{"compound": "Na3Bi4Te8", "space_group": "P-3m1", "method": "r2SCAN", "unit cell volume [Å³]": 502.5, "number of atoms in the cell": 15, "volume per atom [Å³]": 33.50}
{"compound": "BaMgPF", "space_group": "P4/nmm", "method": "r2SCAN+rVV10", "unit cell volume (8 atoms) [Å³]": 174.5, "volume per atom [Å³]": 21.81}
{"compound": "Zn4S3Te", "space_group": "Cm", "method": "r2SCAN", "unit cell volume (16 atoms) [Å³]": 347.0}
{"compound": "Ti2VAu", "space_group": "P42/mmc", "method": "OFR2", "unit cell volume (8 atoms) [Å³]": 122.9}
{"compound": "IrCo2Ga3", "space_group": "P4/mmm", "method": "PET-OMat-S (machine-learned potential)", "cell volume (6 atoms) [Å³]": 76.65, "volume per atom [Å³]": 12.78}
{"compound": "AgCoRhF6", "space_group": "P312", "method": "AM05+U", "unit cell volume [Å³]": 126.7, "number of formula units Z": 1, "volume per atom [Å³]": 14.08}
{"compound": "dilithium cuprate (Li2CuO2)", "space_group": "Immm", "method": "r2SCAN", "unit cell volume (Z = 2) [Å³]": 96.90}
{"compound": "thallous arsenate (Tl3AsO4)", "space_group": "P63", "method": "r2SCAN", "volume of the unit cell [Å³]": 344.2, "number of formula units Z": 2}
{"compound": "Sc4HfSiO4(AsO4)4", "space_group": "I41/a", "method": "r2SCAN", "unit cell volume [Å³]": 1366, "number of formula units Z": 4}
{"compound": "Ga6Al2NP7", "space_group": "Pm", "method": "MACE-MPA-0+D3(BJ) (machine-learned potential)", "volume of the unit cell [Å³]": 303.2, "number of formula units Z": 1, "volume per atom [Å³]": 18.95}
{"compound": "Sr7Co2O11", "space_group": "I4/mmm", "method": "r2SCAN", "unit cell volume (Z = 2) [Å³]": 565.2, "volume per atom [Å³]": 14.13}
{"compound": "AgIrCo2", "space_group": "P4/mmm", "method": "MS2", "unit cell volume [Å³]": 53.66, "number of atoms in the cell": 4}
{"compound": "TlAlBr4", "space_group": "C2/m", "method": "rev-vdW-DF2", "conventional cell volume (12 atoms) [Å³]": 356.8}
{"compound": "CaCu5-type lanthanum pentanickel", "method": "PBE", "volume of the unit cell [Å³]": 87.39, "number of atoms in the cell": 6}
{"compound": "strontium zirconium trioxide (SrZrO3)", "space_group": "P4/mbm", "method": "PBEsol", "cell volume V [Å³]": 137.9, "number of atoms in the cell": 10, "volume per atom [Å³]": 13.79}
{"compound": "VSnSe4", "space_group": "P3m1", "method": "PBE+D3(BJ)", "conventional cell volume [Å³]": 135.7, "number of formula units Z": 1}
{"compound": "ZnAlC", "space_group": "F-43m", "method": "optB88-vdW", "cell volume V [Å³]": 150.0, "number of formula units Z": 4, "volume per atom [Å³]": 12.50}
{"compound": "Hf2SnTe3H6", "space_group": "Cm", "method": "vdW-DF-C09", "cell volume V (24 atoms) [Å³]": 353.0}
{"compound": "cubic germanium(II) sulfide", "space_group": "Fm-3m", "method": "r2SCAN+rVV10", "unit cell volume [Å³]": 155.2, "number of formula units Z": 4}
{"compound": "In5GaP2As4", "space_group": "P4mm", "method": "r2SCAN", "conventional cell volume [Å³]": 260.5, "number of atoms in the cell": 12, "volume per atom [Å³]": 21.71}
{"compound": "Pd2Au3In2", "space_group": "C2/m", "method": "r2SCAN", "cell volume (14 atoms) [Å³]": 246.3}
{"compound": "MgZnO2", "space_group": "I41/amd", "method": "PBEsol", "unit cell volume [Å³]": 152.8, "number of atoms in the cell": 16}
{"compound": "Ge3O4", "space_group": "Pbam", "method": "AM05", "cell volume (14 atoms) [Å³]": 183.5, "volume per atom [Å³]": 13.11}
{"compound": "HfRu3C", "space_group": "Pm-3m", "method": "PBEsol", "unit-cell volume (Z = 1) [Å³]": 65.74}
{"compound": "zinc-blende ZnS", "space_group": "F-43m", "method": "PBEsol", "unit cell volume [Å³]": 153.2, "number of formula units Z": 4}
{"compound": "CaNiSn", "space_group": "P4/nmm", "method": "LDA", "unit-cell volume [Å³]": 126.5, "number of formula units Z": 2}
{"compound": "NiZn3", "space_group": "Pm-3m", "method": "r2SCAN", "unit cell volume [Å³]": 50.24, "number of formula units Z": 1}
{"compound": "Cd3S2Se", "space_group": "P3m1", "method": "Stillinger-Weber (force field)", "volume of the conventional unit cell [Å³]": 309.1, "number of formula units Z": 2, "volume per atom [Å³]": 25.76}
{"compound": "Ca2(CO3)I2", "space_group": "P321", "method": "r2SCAN", "cell volume [Å³]": 200.2, "number of formula units Z": 1}
{"compound": "In4PSb3", "space_group": "R3m", "method": "PBEsol", "cell volume V (hexagonal axes) [Å³]": 773.1, "number of formula units Z": 3}
{"compound": "ilmenite SnTiO3", "method": "r2SCAN", "volume of the unit cell (hexagonal axes, Z = 6) [Å³]": 482.8, "volume per atom [Å³]": 16.09}
{"compound": "chromous sulfide (CrS)", "space_group": "Cmcm", "method": "r2SCAN", "cell volume (8 atoms) [Å³]": 128.6}